Calculated properties

Formula, Symmetry, Method, Result
Hg3ZnSTeSe2, No. 38, PET-OMAD-S (machine-learned potential), cell volume V 441.4 Å³; number of formula units Z 2
HfTe2, No. 166, r2SCAN+rVV10, cell volume V (hexagonal axes) 285.9 Å³; number of formula units Z 3
LiBiSnTe3, No. 156, r2SCAN+rVV10, cell volume V 182.0 Å³; number of atoms in the cell 6
L10 IrMn, No. 123, HSE06 hybrid DFT, cell volume V (2 atoms) 28.92 Å³
CsPt2O3, No. 164, r2SCAN+rVV10, cell volume V (Z = 2) 215.4 Å³
orthorhombic LaInO3, -, vdW-DF-cx, cell volume V (20 atoms) 279.6 Å³
Sc3AlN4, No. 215, r2SCAN meta-GGA, cell volume V (8 atoms) 107.0 Å³
TaTiMo2, No. 35, MACE-MPA-0 (machine-learned potential), cell volume V (8 atoms) 132.6 Å³
Sc3ZnS, Cmcm, r2SCAN meta-GGA, cell volume V (20 atoms) 400.7 Å³
NaAuF4, No. 123, r2SCAN meta-GGA, cell volume V (6 atoms) 113.7 Å³; volume per atom 18.95 Å³
rhombohedral LaOF, -, vdW-DF3-opt2, "cell volume V (hexagonal axes, 18 atoms) 284.2 Å³"
Ga5Al3N3As5, No. 156, PET-OMAD-S (machine-learned potential), cell volume V (16 atoms) 287.7 Å³
ZrTiS4, No. 10, rev-vdW-DF2, cell volume V 124.1 Å³; number of atoms in the cell 6; volume per atom 20.68 Å³
Mn3CrRh4Te4, P-4m2, r2SCAN meta-GGA, cell volume V 231.1 Å³; number of formula units Z 1
brucite Mg(OH)2, No. 164, vdW-DF3-opt2, cell volume V (Z = 1) 40.15 Å³
NaInSi2O6 clinopyroxene, -, MACE-MPA-0 (machine-learned potential), cell volume V 485.0 Å³; number of formula units Z 4
cubic KOsO3, -, LAK, cell volume V 60.56 Å³; number of formula units Z 1; volume per atom 12.11 Å³
WPtCu, P4/nmm, DFT (PBEsol), cell volume V 84.13 Å³; number of atoms in the cell 6
Cs2K2TiTe4, No. 21, MACE-MPA-0 (machine-learned potential), cell volume V (Z = 2) 967.7 Å³
NaAg2, No. 227, r2SCAN meta-GGA, cell volume V (Z = 8) 496.3 Å³
Ga3BP3Sb, Amm2, DFT (PBEsol), cell volume V 312.4 Å³; number of atoms in the cell 16; volume per atom 19.53 Å³
Ba2AgO2F, R-3m, DFT (PBEsol), "cell volume V (hexagonal axes, Z = 3) 395.6 Å³"
InGaSeTe, No. 160, HSE06+D3(BJ), cell volume V (hexagonal axes) 681.4 Å³; number of formula units Z 6
YFeCoSi2, No. 119, r2SCAN meta-GGA, cell volume V (10 atoms) 146.8 Å³; volume per atom 14.68 Å³